{"formula": "In₃AlSbP₂As", "sg": "Ima2, orthorhombic", "xc": "HSE06", "longest Al–neighbour distance in the first coordination sphere [Å]": 2.633}
{"formula": "Hf2ZrGa3Al6", "sg": "Fmmm", "case": "+1.6% biaxial strain in the (001) plane", "xc": "r2SCAN", "longest Al–neighbour distance in the first coordination sphere [Å]": 3.023, "out-of-plane strain ε⊥ for the (001) orientation [%]": -0.303}